Calculated properties

r²SCAN predicts that Pd5Al3 with Au on 6 of 20 Pd sites and Sn on 4 of 12 Al sites has a volume change on forming from the elements of -7.97 %, a heat of formation of -0.600 eV/atom and an energy above competing phases of 0.051 eV/atom.
r²SCAN predicts that PtSn₂ co-doped with Ag (2 of 7 Pt sites) and Al (4 of 14 Sn sites) (remark: it fails the test of stability) has a volume change on forming from the elements of 1.32 %, a heat of formation of -0.4455 eV/atom and an energy above competing phases of 0.0785 eV/atom.
r²SCAN gives the Au₄Al crystal a volume change on forming from the elements of -1.32 %, a heat of formation of -102.5 kJ/mol and an energy above competing phases of -6.0 kJ/mol.
r²SCAN predicts that Ni₂In₃:Pd (2 Pd_Ni per 8 Ni sites) has a volume change on forming from the elements of -10.78 %, a heat of formation of -0.2994 eV/atom and an energy above competing phases of 0.0080 eV/atom.
r²SCAN predicts that Au₅Sn:Pd (4 Pd_Au per 20 Au sites) has a volume change on forming from the elements of -4.76 %, a heat of formation of -0.139 eV/atom and an energy above competing phases of 0.053 eV/atom.
r²SCAN predicts that Ag₅Zn₈:Au (2 Au_Ag per 10 Ag sites) has a volume change on forming from the elements of -0.836 %, a heat of formation of -0.0737 eV/atom and an energy above competing phases of 0.0045 eV/atom.
r²SCAN gives Ni₃Sn₄:Ga (6 Ga_Sn per 12 Sn sites) (remark: it fails the test of stability) a volume change on forming from the elements of -9.97 %, a heat of formation of -0.252 eV/atom and an energy above competing phases of 0.085 eV/atom.
r²SCAN predicts that Au₄Al co-doped with Pt (4 of 16 Au sites) and In (1 of 4 Al sites) (remark: it fails the test of stability) has a volume change on forming from the elements of -2.65 %, a heat of formation of -0.310 eV/atom and an energy above competing phases of 0.083 eV/atom.
r²SCAN gives Pt₃Sn:Pb (2 Pb_Sn per 5 Sn sites) a volume change on forming from the elements of -11.1 %, a heat of formation of -0.303 eV/atom and an energy above competing phases of 0.013 eV/atom.
r²SCAN predicts that Pt2Ga with Cu on 8 of 16 Pt sites has a volume change on forming from the elements of -10.0 %, a heat of formation of -0.408 eV/atom and an energy above competing phases of 0.042 eV/atom.
r²SCAN gives Ag3In a volume change on forming from the elements of -6.12 %, a heat of formation of -15.88 kJ/mol and an energy above competing phases of 1.72 kJ/mol.
r²SCAN gives NiSn co-doped with Co (3 of 10 Ni sites) and Zn (1 of 10 Sn sites) (remark: it fails the test of stability) a volume change on forming from the elements of -8.90 %, a heat of formation of -0.1207 eV/atom and an energy above competing phases of 0.0837 eV/atom.
r²SCAN predicts that PtSb2 has a volume change on forming from the elements of -12.4 %, a heat of formation of -153.6 kJ/mol, an energy above competing phases of -72 kJ/mol, a Young's modulus of 175 GPa, a bulk modulus of 117 GPa and a shear modulus of 70 GPa.
r²SCAN gives Au₁₀In₃ co-doped with Fe (4 of 20 Au sites) and Sb (2 of 6 In sites) (remark: it fails the test of stability) a volume change on forming from the elements of -5.63 %, a heat of formation of -0.0148 eV/atom and an energy above competing phases of 0.080 eV/atom.
r²SCAN predicts that Au₄Al co-doped with Ni (2 of 16 Au sites) and In (1 of 4 Al sites) has a volume change on forming from the elements of -2.79 %, a heat of formation of -0.1746 eV/atom and an energy above competing phases of 0.0423 eV/atom.
r²SCAN predicts that CuSn:Al (3 Al_Sn per 10 Sn sites) (remark: it fails the test of stability) has a volume change on forming from the elements of -1.71 %, a heat of formation of -0.0404 eV/atom and an energy above competing phases of 0.088 eV/atom.